- GeSeS (P2_1/c, #14), scheme: MBD-FI, parts: layers: HSE06 without dispersion (on r2SCAN+rVV10's structures) exfoliation energy (HSE06, no vdW correction) -1.4 meV Å⁻²